Simulation summary

[r²SCAN] Ag3 N1 O3 Se1 in R3c, rhombohedral, evaluated at temperature T = 300 K: percentage ratio of third-order to harmonic forces under classical thermal sampling = 20, four-phonon scattering as a percentage of all scattering of heat-carrying phonons = 26, tunnelling contribution as a percentage of thermal conductivity = 28
[r2SCAN+U] KLiMnO2 in C2/m, at 300 K: κ_ph ∥ a = 2.5 W m-1 K-1, κ_ph ∥ b = 3.5 W m-1 K-1, κ_ph ∥ c = 2.2 W m-1 K-1
[r²SCAN] Al1 Ge1 Pt5 in P4/mmm, tetragonal: unscreened Drude plasma energy = 4.35 eV, minimum unscreened plasma energy over polarizations = 4.25 eV, negative of the ratio of the real to the imaginary part of the permittivity at 633 nm = 0.13, percentage of solar radiation absorbed by an opaque slab = 39 %, luminous transmittance T_lum for a 10 nm thin film = 14 %, average imaginary part of the interband relative permittivity (800–2500 nm) = 27
[r²SCAN] Au4 Sc2 Y1 Zn1 in R-3m, rhombohedral: E_f = -0.75 eV atom⁻¹
[r²SCAN] Al1 Cu6 Si1 in P4/mmm, tetragonal: per-atom electron population of the occupied Cu(3d) states = 9.7, occupied Cu 3d band centre relative to E_F = -3.59 eV, per-atom electron population of the occupied Al(3p) states = 2.7, occupied Al 3p band centre relative to E_F = -4.19 eV, per-atom electron population of the occupied Si(3p) states = 3.4, occupied Si 3p band centre relative to E_F = -4.36 eV
[HSE] Cr1 Cs1 F3 in I4/mcm, tetragonal: largest sphere-integrated Cr moment magnitude = 3.09 Bohr magnetons
[r²SCAN] Co1 P1 Zr2 in P2_1/m, monoclinic: orbital-resolved DOS at E_F for Zr 4d (eV⁻¹ per Zr atom) = 0.74, orbital-resolved DOS at E_F for Co 3d (eV⁻¹ per Co atom) = 0.74, orbital-resolved DOS at E_F for P 3p (eV⁻¹ per P atom) = 0.15
[r²SCAN] Ba1 Mg1 O8 S2 in R-3, rhombohedral, evaluated at temperature T = 600 K: κ_ph ∥ a = 1.6 W m-1 K-1, κ_ph ∥ b = 1.6 W m-1 K-1, κ_ph ∥ c = 1.1 W m-1 K-1
[PET-OMAD-S (machine-learned potential)] tetragonal WO3 in P4/ncc, +1.5% uniaxial strain along [001], other dimensions held: E(ε) − E(0) = 1.535 meV/atom, uniaxial stress (tension positive) = 2.303 GPa
[r2SCAN+rVV10] Bi1 Cl6 Na1 Sr1 in P-31c, trigonal: cell volume per atom = 29.1 A^3/atom
[r2SCAN+SOC] Rb6AlSb3 in P21/m, holes (remark: The undoped crystal's own electrons and holes change the coefficient by 10 μV/K or more up to 10¹⁸ per cm³ at 600 K and up to 10¹⁹ at 900 K, and the second set's often at heavier doping and lower temperature too. Those values, of which some even have their sign reversed, hang on the gap, and on giving electrons and holes the same relaxation time. r2SCAN usually makes a gap too narrow. HSE06 gives these bands a gap of 0.89 eV): Seebeck coefficient α for a doping density of 1e+18/cm³ at 300 K = 550 μV K⁻¹, Seebeck coefficient α for a doping density of 1e+19/cm³ at 300 K = 354 μV K⁻¹, Seebeck coefficient α for a doping density of 1e+20/cm³ at 300 K = 167 μV K⁻¹
[r²SCAN] Sb1 Sc1 Zr2 in Cmcm, orthorhombic: reflectivity (450 nm) = 45 %, reflectivity (550 nm) = 47 %, reflectivity (633 nm) = 46 %, reflectivity (650 nm) = 48 %